Task: estimate the HSE06 result for a neutral Se interstitial in RbAg3Se2 in C2/m (36-atom cell, from the pure elements) (remark: doubtful: it includes the strain energy of another functional's geometry).
Answer: defect formation energy 1.16 eV

Task: estimate the PBEsol result for a neutral Sn-on-Ge antisite (site 8 of 9) in Sn7Ge9 in P1 (32-atom cell, Sn-rich).
Answer: defect formation energy -0.01 eV

Q: What does r2SCAN give for a neutral Si vacancy in SiC in P3m1 (site 1b at 1/3 2/3 0.2, Si-rich)?
A: The defect formation energy is 7.59 eV.

Task: estimate the HSE06 result for a neutral vacant Al site (VAl) in Ca₂PtAl₃ in P6₃/mmc (36-atom cell, chemical potentials of the pure elements) (remark: doubtful: it includes the strain energy of another functional's geometry).
Answer: defect formation energy 1.80 eV

Task: estimate the LDA result for a neutral vacant Te site (VTe) (site 2 of 7) in CdHg₆Te₇ in R3m (42-atom cell, chemical potentials of the pure elements) (remark: doubtful: it includes the strain energy of another functional's geometry).
Answer: defect formation energy 1.90 eV

Q: What does LDA give for a neutral Ga-on-In antisite (next to 1 In and 3 Se) in In2GaSe3 in C2/m (36-atom cell, from the pure elements) (remark: doubtful: it includes the strain energy of another functional's geometry)?
A: The defect formation energy is 0.00 eV.

Task: estimate the optPBE-vdW result for the neutral Cu interstitial (Cuᵢ) in Zn₇S₄Te₃ in R3m (42-atom cell, chemical potentials of the pure elements) (remark: doubtful: it includes the strain energy of another functional's geometry).
Answer: defect formation energy 2.30 eV

Task: estimate the PBEsol result for a neutral La antisite on the Ba site (LaBa) in BaLaF₅ in C2/c (28-atom cell, chemical potentials of the pure elements).
Answer: defect formation energy 1.82 eV

Q: What does r2SCAN give for a neutral vacant O site (VO) in Li₂MgHfO₄ in I-4m2 (under oxygen-rich conditions)?
A: The defect formation energy is 7.32 eV.

Q: What does r2SCAN give for a neutral vacant Sb site (VSb) (next to 3 Pt and 1 Sb) in MnPt₃Sb₈ in R-3 (24-atom cell, chemical potentials of the pure elements) (remark: not the ground state)?
A: The defect formation energy is 2.70 eV.

Q: What does r2SCAN give for a neutral Ir antisite on the Ge site (IrGe) in LaIrGe in P6₃/mmc (24-atom cell, chemical potentials of the pure elements)?
A: The defect formation energy is 0.88 eV.

Q: What does r2SCAN+rVV10 give for a neutral Sr antisite on the I site (SrI) in KSrBrI₂ in Cmcm (30-atom cell, chemical potentials of the pure elements) (remark: doubtful: it includes the strain energy of another functional's geometry)?
A: The defect formation energy is 5.44 eV.

Q: What does SCAN+rVV10 give for a neutral Ti antisite on the Si site (TiSi) in TiSiC₂ in P-4m2 (32-atom cell, chemical potentials of the pure elements) (remark: doubtful: it includes the strain energy of another functional's geometry)?
A: The defect formation energy is 0.19 eV.

Q: What does vdW-DF-C09 give for a neutral Cr interstitial (Crᵢ) in TlCrC₂O₆ in R-3 (30-atom cell, chemical potentials of the pure elements) (remark: doubtful: it includes the strain energy of another functional's geometry)?
A: The defect formation energy is 3.32 eV.

Task: estimate the r2SCAN result for a neutral vacant In site (VIn) in ZrNi₄In in F-43m (under indium-rich conditions).
Answer: defect formation energy 1.49 eV

Q: What does r2SCAN give for a neutral Mo antisite on the Hf site (MoHf) in Hf₂Zr₃MoN₆ in P31m (36-atom cell, chemical potentials of the pure elements)?
A: The defect formation energy is 3.64 eV.

Q: What does PBEsol give for a neutral vacant Pd site (VPd) in Rh₂Pd in P-3m1 (27-atom supercell, Pd-rich conditions)?
A: The defect formation energy is 1.53 eV.

Task: estimate the r2SCAN result for a neutral vacant P site (VP) in BaPt₂P₃ in P2₁/c (4e site (0.07, 0.12, 0.57), under P-rich conditions).
Answer: defect formation energy 3.28 eV

Q: What does r2SCAN give for a neutral vacant La site (Va_La) in La₂ZnVO₆ in R-3 (30-atom cell, chemical potentials of the pure elements)?
A: The defect formation energy is 7.19 eV.

Task: estimate the r2SCAN result for the neutral B interstitial (Bᵢ) in LaPd₃S₄ in Pm-3n (32-atom cell, chemical potentials of the pure elements).
Answer: defect formation energy 2.19 eV

Q: What does r2SCAN+rVV10 give for a neutral vacant In site (VIn) in chalcopyrite In₀.₅Ga₀.₅As (under indium-rich conditions)?
A: The defect formation energy is 3.64 eV.

Task: estimate the HSE06 result for the neutral C interstitial (Cᵢ) in MgIn₅Se₈ in I-4m2 (28-atom cell, chemical potentials of the pure elements) (remark: doubtful: it includes the strain energy of another functional's geometry).
Answer: defect formation energy 3.87 eV

Task: estimate the r2SCAN+rVV10 result for a neutral Co vacancy in Nb2Co3Cu in R-3m (24-atom cell, from the pure elements) (remark: doubtful: it includes the strain energy of another functional's geometry).
Answer: defect formation energy 0.36 eV

Task: estimate the r2SCAN+rVV10 result for a neutral In vacancy in In7AlSb8 in F-43m (site 4a at 0 0 0, In-rich).
Answer: defect formation energy 2.37 eV

Task: estimate the r2SCAN+rVV10 result for a neutral Ni antisite on the Zr site (NiZr) (10-fold site) in Zr₃Ni₄Sb₂As₂ in Fmm2 (33-atom cell, chemical potentials of the pure elements) (remark: doubtful: it includes the strain energy of another functional's geometry).
Answer: defect formation energy 4.03 eV

Task: estimate the PBEsol result for a neutral Ga vacancy (site 1 of 2) in SrGa4O7 in Pmn21 (48-atom cell, from the pure elements).
Answer: defect formation energy 8.15 eV

Q: What does r2SCAN+SOC give for a neutral vacant Sn site (VSn) in Au₅Sn₂Sb₂ in C2/m (27-atom cell, chemical potentials of the pure elements) (remark: doubtful: it includes the strain energy of another functional's geometry)?
A: The defect formation energy is 0.64 eV.

Task: estimate the HSE06+D3(BJ) result for a neutral Se vacancy (site 5 of 8) in ZrSn4S2Se8 in P1 (30-atom cell, from the pure elements) (remark: doubtful: it includes the strain energy of another functional's geometry).
Answer: defect formation energy 2.82 eV

Task: estimate the r2SCAN result for a neutral O vacancy in Ba3Sn2O7 in I4/mmm (site 2b at 0 0 0.5, O-rich).
Answer: defect formation energy 4.49 eV

Task: estimate the r2SCANh result for a neutral O vacancy in Bi2SiO5 in Cmc21 (O-rich).
Answer: defect formation energy 3.82 eV

Task: estimate the PBEsol result for a neutral Ca-on-Pt antisite (13-fold site) in Ba2CaPt7B2 in C2/m (36-atom cell, from the pure elements).
Answer: defect formation energy 1.97 eV

Q: What does r2SCAN give for a neutral vacant W site (VW) in TaW₇ in Im-3m (8c site (0.25, 0.25, 0.25), under W-rich conditions)?
A: The defect formation energy is 4.09 eV.